Simulation summary

- Co5Ni2, (001)-oriented slab, slab thickness ca. 11 Å, Miller indices {210} referred to the underlying cubic lattice: PBEsol+DMFT Sommerfeld coefficient 140.49 mJ/(mol K²)
- Ca2CrO4 (I4/mmm): PBEsol+DMFT Sommerfeld coefficient 36.470 mJ/(mol K²)
- NbV6Mo2 (C2/m, monoclinic): r2SCAN energy above the convex hull 43 meV per atom, cohesive energy (E_coh) 5.13 eV atom⁻¹, DOS at EF 1.20 per eV per atom, unrenormalized Sommerfeld coefficient γ0 25.47 mJ/(mol K²), volumetric mass density 7.60 g/cm^3
- InAl2P2N (Imm2, orthorhombic): r2SCAN lowest q = 0 optical phonon frequency ν_opt (minus sign if imaginary) 125.9 cm-1, mean coefficient of linear thermal expansion at T = 300 K 4.188 ppm/K, Grüneisen constant γ at 300 K 0.723, isobaric heat capacity at 300 K 119.46 J/(mol K), absolute entropy at 298.15 K 124.56 J/(mol K)